Computed values

HSE06 with spin–orbit coupling run on interface of In0.6875Ga0.3125As0.8125P0.1875 with InAs0.1875P0.8125, (001) orientation, at the in-plane lattice constant of InP finished: conduction-band edge of InAs0.1875P0.8125 above that of In0.6875Ga0.3125As0.8125P0.1875 = 0.232 eV, valence-band edge of In0.6875Ga0.3125As0.8125P0.1875 above that of InAs0.1875P0.8125 = 0.274 eV, theoretical energy gap of In0.6875Ga0.3125As0.8125P0.1875 = 0.660 eV, theoretical energy gap of InAs0.1875P0.8125 = 1.17 eV
r2SCAN+U+rVV10 shifted to the HSE06 gap run on Ca1 Cr1 Cs2 I6 [C2/m, monoclinic] finished: long-wavelength index of refraction = 1.89, optical dielectric constant = 3.59, refractive index at 589 nm = 1.97, long-wavelength Δn = 0.044, birefringence at a wavelength of 589 nm = 0.081, threshold energy for direct absorption of 1 per micrometer = 2.45 eV
r²SCAN run on Ca1 Hf1 O8 V2 [I-4m2, tetragonal], T = 600 K finished: frequency ω at which the normalized cumulative κ_L reaches 50% = 73 cm^-1, frequency ω at which the normalized cumulative κ_L reaches 90% = 326 cm^-1
HSE06 run on CoF3 [C2/m] finished: theoretical E_g = 4.20 eV